Computed values

Calculations on the (Li_i–La_Hf) defect complex in monoclinic hafnia [P2_1/c] with HSE (remark: some electrons of La_Hf–Li_i(-2) may be the host's own) yield a net spin magnetic moment ms at defect charge -2 of 0 Bohr magnetons.

With HSE, we obtain for B on Ga's site next to C on As's site in zinc-blende GaAs [F-43m] a net spin magnetic moment ms at defect charge -1 of 0 Bohr magnetons.

Calculations on the (V_N–V_Ga) defect complex in wurtzite gallium(III) nitride with HSE (remark: a lower state of v_Ga–v_N(+2) may be missing) yield a net spin magnetic moment ms at defect charge +2 of 2 Bohr magnetons.

Calculations on the (Si_Hf–Sc_Hf) defect complex in ordered Hf0.5Zr0.5O2 [Pc] (chemically ordered alloy) with HSE (remark: some electrons of Sc_Hf–Si_Hf(-3) may be the host's own) yield a net spin magnetic moment ms at defect charge -3 of 0 Bohr magnetons.

With HSE, we obtain for a V_O center in rutile titania [P4_2/mnm] (remark: sensitive to the host's soft mode) a net spin magnetic moment ms at defect charge +2 of 0 Bohr magnetons, a net spin magnetic moment ms at defect charge +1 of 1 Bohr magnetons and a net spin magnetic moment ms at defect charge 0 of 2 Bohr magnetons.

Calculations on the (O_C–Be_Si) defect complex in 4H-silicon carbide with HSE yield a net spin magnetic moment ms at defect charge 0 of 0 Bohr magnetons.

With HSE, we obtain for C on O's site next to N on O's site in alpha-Al2O3 [R-3c] (remark: C_O–N_O(+5) may not be converged) a net spin magnetic moment ms at defect charge +5 of 0 Bohr magnetons.

With HSE, we obtain for the (W_In–Li_Zn) defect complex in monoclinic IGZO [P2/m] (chemically ordered alloy) a net spin magnetic moment ms at defect charge +2 of 0 Bohr magnetons, a net spin magnetic moment ms at defect charge +1 of 1 Bohr magnetons and a net spin magnetic moment ms at defect charge 0 of 2 Bohr magnetons.

Calculations on Al on Si's site next to interstitial K in α-quartz SiO2 [P3221] with HSE yield a net spin magnetic moment ms at defect charge +1 of 1 Bohr magnetons and a net spin magnetic moment ms at defect charge 0 of 0 Bohr magnetons.

With HSE, we obtain for the (H_i–N_O) defect complex in bixbyite indium(III) oxide (remark: N_O–H_i(+4) may not be converged) a net spin magnetic moment ms at defect charge +4 of 2 Bohr magnetons.

With HSE, we obtain for the (S_O–Fe_Ga) defect complex in monoclinic gallium(III) oxide (remark: Fe_Ga–S_O(+6) may not be converged; the host may rearrange around Fe_Ga–S_O(+6)) a net spin magnetic moment ms at defect charge +6 of 5 Bohr magnetons.

With HSE, we obtain for the (V_O–V_O) defect complex in sinoite (disilicon dinitride oxide) (remark: v_O–v_O(+4) may not be converged) a net spin magnetic moment ms at defect charge +4 of 0 Bohr magnetons.

Calculations on the (V_O–Sn_Zn) defect complex in zincite (zinc(II) oxide) with HSE (remark: Sn_Zn–v_O(+4) may not be converged) yield a net spin magnetic moment ms at defect charge +4 of 0 Bohr magnetons.

With HSE, we obtain for the (Hf_Y–F_O) defect complex in C-type yttria a net spin magnetic moment ms at defect charge +2 of 0 Bohr magnetons, a net spin magnetic moment ms at defect charge 0 of 0 Bohr magnetons, a net spin magnetic moment ms at defect charge -1 of 1 Bohr magnetons and a net spin magnetic moment ms at defect charge -2 of 2 Bohr magnetons.